{"compound": "MnRu2Sb", "space_group": "Fm-3m", "method": "PBEsol+DMFT", "largest lasting moment of a d shell in the paramagnet [μB]": 3.670, "largest instantaneous moment of a d shell [μB]": 3.808}